At the DFT-r2SCAN level, cubic PbCsBr3 (Pm-3m) shows a unit cell volume of 210.0 Å³ and a number of formula units Z of 1.